{"formula": "CdAg2GeO4", "sg": "I-4, No. 82", "xc": "DFT-r2SCAN", "elastic constant C11 [GPa]": 150, "elastic constant C12 [GPa]": 105, "elastic constant C13 [GPa]": 60.9, "elastic constant C33 [GPa]": 91.0, "elastic constant C44 [GPa]": 12.0, "elastic constant C66 [GPa]": 2.1}
{"formula": "Ti3SiN4", "sg": "Pm-3m, No. 221", "xc": "DFT-r2SCAN", "elastic constant C11 [GPa]": 488, "elastic constant C12 [GPa]": 128, "elastic constant C44 [GPa]": 98.9}
{"formula": "In5S7", "sg": "C2/m, No. 12", "xc": "DFT-r2SCAN", "elastic constant C44 [GPa]": 9.1, "elastic constant C55 [GPa]": 22.1, "elastic constant C66 [GPa]": 34.3, "elastic constant C15 [GPa]": -26.3, "elastic constant C25 [GPa]": -10.8, "elastic constant C35 [GPa]": -15.1}
{"formula": "NiNb3C", "sg": "Cmcm, No. 63", "xc": "DFT-r2SCAN", "elastic constant C11 [GPa]": 342, "elastic constant C12 [GPa]": 193, "elastic constant C13 [GPa]": 162, "elastic constant C22 [GPa]": 302, "elastic constant C23 [GPa]": 137, "elastic constant C33 [GPa]": 409}
{"formula": "Sr3Mg3In8", "sg": "Immm", "xc": "DFT-r2SCAN", "elastic constant C44 [GPa]": 30.1, "elastic constant C55 [GPa]": 25.5, "elastic constant C66 [GPa]": 34.7}
{"formula": "Ru3VTa4", "sg": "P4/mmm, No. 123", "xc": "DFT-r2SCAN", "elastic constant C11 [GPa]": 386, "elastic constant C12 [GPa]": 211, "elastic constant C13 [GPa]": 184, "elastic constant C33 [GPa]": 406, "elastic constant C44 [GPa]": 87.3, "elastic constant C66 [GPa]": 125}
{"formula": "In2Ag3Y4", "sg": "C2/m, No. 12", "xc": "DFT-r2SCAN", "elastic constant C11 [GPa]": 83.2, "elastic constant C12 [GPa]": 46.3, "elastic constant C13 [GPa]": 51.6, "elastic constant C22 [GPa]": 109, "elastic constant C23 [GPa]": 49.8, "elastic constant C33 [GPa]": 101}
{"formula": "SnAg2Sc8", "sg": "C2/m, No. 12", "xc": "DFT-r2SCAN", "elastic constant C46 [GPa]": 7.4}